With MS2, we obtain for Pb3CdSe4 (space group P4/mmm) (remark: doubtful: it includes the strain energy of another functional's geometry) a ΔHf of -0.49 eV per atom.
Calculations on Hf2Zr3Rh (space group R-3m) with LAK (remark: doubtful: it includes the strain energy of another functional's geometry) yield a ΔHf of -0.16 eV per atom.
With r2SCAN+U, we obtain for Ni2CoFe3(PO4)6 (space group R3) a ΔHf of -1.99 eV per atom.
Calculations on As2La6Pt (space group P-62m) with r2SCAN+rVV10 yield a ΔHf of -1.05 eV per atom.
Calculations on La5P4S (space group Immm) with r2SCAN+rVV10 yield a ΔHf of -1.99 eV per atom.
Calculations on BeHgS2 (space group Pmn21) with r2SCAN yield a ΔHf of -0.65 eV per atom.
Calculations on SSe2TeVW (space group P3m1) with SevenNet-l3i5 (machine-learned potential) (remark: doubtful: it includes the strain energy of another functional's geometry) yield a ΔHf of -0.52 eV per atom.
With r2SCAN+rVV10, we obtain for C5HN9O4 (space group P21/c) a ΔHf of 0.19 eV per atom.